First-principles data

compound, space group, method, result
Sc2HfPd5, Pbam, r²SCAN, unscreened plasma energy of the conduction electrons 3.72 eV; lowest principal unscreened plasma frequency 3.33 eV; energy of the lowest plasmon mode 10.32 eV; LSPR quality factor −ε′/ε″ (λ = 633 nm) 0.01; solar absorptance of an opaque sample 42 %; luminous transmittance of a 10 nm thick film 31 %
tetragonal Zr2RuZn, P4/mmm, r²SCAN, unscreened plasma energy of the conduction electrons 3.31 eV; energy of the lowest plasmon mode 14.94 eV; solar absorptance of an opaque sample 44 %; luminous transmittance of a 10 nm thick film 19 %; width of the hyperbolic frequency range 0.00 eV; average imaginary part of the interband relative permittivity (800–2500 nm) 32
tetragonal Ba4HgIn, P4/mmm, r²SCAN, unscreened plasma energy of the conduction electrons 2.71 eV; lowest principal unscreened plasma frequency 1.34 eV; energy of the lowest plasmon mode 6.32 eV; LSPR quality factor −ε′/ε″ (λ = 633 nm) 0.58; solar absorptance of an opaque sample 44 %; luminous transmittance of a 10 nm thick film 48 %
tetragonal La2YRh4Sn3, P-4m2, r²SCAN, unscreened plasma energy of the conduction electrons 3.08 eV; lowest principal unscreened plasma frequency 2.34 eV; energy of the lowest plasmon mode 13.26 eV; solar absorptance of an opaque sample 48 %; luminous transmittance of a 10 nm thick film 25 %; width of the hyperbolic frequency range 0.00 eV
cubic Mn5AuS8, F-43m, r²SCAN, unscreened plasma energy of the conduction electrons 2.03 eV; energy of the lowest plasmon mode 19.82 eV; solar absorptance of an opaque sample 62 %; luminous transmittance of a 10 nm thick film 46 %; average imaginary part of the interband relative permittivity (800–2500 nm) 12
monoclinic Sc3S4, C2/m, r²SCAN, unscreened plasma energy of the conduction electrons 2.14 eV; lowest principal unscreened plasma frequency 0.94 eV; energy of the lowest plasmon mode 18.95 eV; solar absorptance of an opaque sample 75 %; luminous transmittance of a 10 nm thick film 85 %; width of the hyperbolic frequency range 0.17 eV
tetragonal TiVCr, I4mm, r²SCAN, unscreened plasma energy of the conduction electrons 3.98 eV; lowest principal unscreened plasma frequency 2.80 eV; energy of the lowest plasmon mode 9.63 eV; solar absorptance of an opaque sample 44 %; luminous transmittance of a 10 nm thick film 20 %; width of the hyperbolic frequency range 0.00 eV
tetragonal MnRuAl2, P4/mmm, r²SCAN, unscreened plasma energy of the conduction electrons 3.20 eV; energy of the lowest plasmon mode 20.12 eV; solar absorptance of an opaque sample 48 %; luminous transmittance of a 10 nm thick film 21 %; average imaginary part of the interband relative permittivity (800–2500 nm) 21
orthorhombic MgRuSi, Fmmm, r²SCAN, unscreened plasma energy of the conduction electrons 1.54 eV; lowest principal unscreened plasma frequency 1.02 eV; energy of the lowest plasmon mode 19.39 eV; solar absorptance of an opaque sample 58 %; luminous transmittance of a 10 nm thick film 45 %; width of the hyperbolic frequency range 0.06 eV
ZrCuGeSb, P4/nmm, r²SCAN, unscreened plasma energy of the conduction electrons 2.92 eV; lowest principal unscreened plasma frequency 1.53 eV; energy of the lowest plasmon mode 16.85 eV; solar absorptance of an opaque sample 47 %; luminous transmittance of a 10 nm thick film 23 %; width of the hyperbolic frequency range 0.00 eV
trigonal La3Al4Ge6, P-3m1, r²SCAN, unscreened plasma energy of the conduction electrons 3.59 eV; lowest principal unscreened plasma frequency 0.95 eV; energy of the lowest plasmon mode 14.35 eV; solar absorptance of an opaque sample 49 %; luminous transmittance of a 10 nm thick film 27 %; width of the hyperbolic frequency range 0.11 eV
orthorhombic ordered YIn1.5Ga1.5, Pmmm, r²SCAN, unscreened plasma energy of the conduction electrons 6.13 eV; lowest principal unscreened plasma frequency 5.70 eV; energy of the lowest plasmon mode 13.08 eV; LSPR quality factor −ε′/ε″ (λ = 633 nm) 0.50; solar absorptance of an opaque sample 28 %; luminous transmittance of a 10 nm thick film 15 %
tetragonal Ag15InSn4, P4/mmm, r²SCAN, unscreened plasma energy of the conduction electrons 7.28 eV; lowest principal unscreened plasma frequency 6.70 eV; LSPR quality factor −ε′/ε″ (λ = 633 nm) 2.5; solar absorptance of an opaque sample 19 %; luminous transmittance of a 10 nm thick film 41 %; width of the hyperbolic frequency range 0.00 eV
tetragonal Nb3Mo2Au, P4/mmm, r²SCAN, unscreened plasma energy of the conduction electrons 4.54 eV; lowest principal unscreened plasma frequency 4.30 eV; energy of the lowest plasmon mode 11.94 eV; LSPR quality factor −ε′/ε″ (λ = 633 nm) 0.18; solar absorptance of an opaque sample 37 %; luminous transmittance of a 10 nm thick film 14 %
tetragonal La2AgZn4Ge3, P-4m2, r²SCAN, unscreened plasma energy of the conduction electrons 2.97 eV; lowest principal unscreened plasma frequency 1.36 eV; energy of the lowest plasmon mode 13.28 eV; solar absorptance of an opaque sample 44 %; luminous transmittance of a 10 nm thick film 18 %; width of the hyperbolic frequency range 0.00 eV
tetragonal Mg2AgAu, P4/mmm, r²SCAN, unscreened plasma energy of the conduction electrons 8.35 eV; lowest principal unscreened plasma frequency 8.18 eV; energy of the lowest plasmon mode 7.87 eV; LSPR quality factor −ε′/ε″ (λ = 633 nm) 2.1; solar absorptance of an opaque sample 15 %; luminous transmittance of a 10 nm thick film 30 %
RbPdH3, P63/mmc, r²SCAN, unscreened plasma energy of the conduction electrons 3.41 eV; lowest principal unscreened plasma frequency 0.60 eV; energy of the lowest plasmon mode 3.50 eV; energy width of the transparent range above the plasmon 1.61 eV; LSPR quality factor −ε′/ε″ (λ = 633 nm) 0.43; solar absorptance of an opaque sample 62 %
orthorhombic MgPdZn2, Pmmn, r²SCAN, unscreened plasma energy of the conduction electrons 6.97 eV; lowest principal unscreened plasma frequency 5.92 eV; energy of the lowest plasmon mode 12.61 eV; LSPR quality factor −ε′/ε″ (λ = 633 nm) 1.4; solar absorptance of an opaque sample 27 %; luminous transmittance of a 10 nm thick film 38 %
YCo4B, P6/mmm, r²SCAN, unscreened plasma energy of the conduction electrons 3.30 eV; lowest principal unscreened plasma frequency 2.79 eV; energy of the lowest plasmon mode 9.20 eV; LSPR quality factor −ε′/ε″ (λ = 633 nm) 0.27; solar absorptance of an opaque sample 39 %; luminous transmittance of a 10 nm thick film 23 %
tetragonal Y2Pd4SnGe3, P-4m2, r²SCAN, unscreened plasma energy of the conduction electrons 5.09 eV; lowest principal unscreened plasma frequency 4.71 eV; energy of the lowest plasmon mode 14.42 eV; LSPR quality factor −ε′/ε″ (λ = 633 nm) 0.67; solar absorptance of an opaque sample 40 %; luminous transmittance of a 10 nm thick film 39 %
GdPd2In, Fm-3m, r²SCAN, unscreened plasma energy of the conduction electrons 5.43 eV; energy of the lowest plasmon mode 12.18 eV; LSPR quality factor −ε′/ε″ (λ = 633 nm) 1.1; solar absorptance of an opaque sample 34 %; luminous transmittance of a 10 nm thick film 60 %; average imaginary part of the interband relative permittivity (800–2500 nm) 32
hexagonal Mg2Ni3P, P63/mmc, r²SCAN, unscreened plasma energy of the conduction electrons 3.11 eV; lowest principal unscreened plasma frequency 2.55 eV; energy of the lowest plasmon mode 17.41 eV; LSPR quality factor −ε′/ε″ (λ = 633 nm) 0.15; solar absorptance of an opaque sample 43 %; luminous transmittance of a 10 nm thick film 32 %
ErPtZn, Pnma, r²SCAN, unscreened plasma energy of the conduction electrons 4.22 eV; lowest principal unscreened plasma frequency 3.03 eV; energy of the lowest plasmon mode 14.09 eV; LSPR quality factor −ε′/ε″ (λ = 633 nm) 0.41; solar absorptance of an opaque sample 39 %; luminous transmittance of a 10 nm thick film 32 %
orthorhombic BaSn2Bi, Cmcm, r²SCAN+rVV10, unscreened plasma energy of the conduction electrons 3.48 eV; lowest principal unscreened plasma frequency 2.43 eV; energy of the lowest plasmon mode 11.08 eV; solar absorptance of an opaque sample 44 %; luminous transmittance of a 10 nm thick film 21 %; width of the hyperbolic frequency range 0.00 eV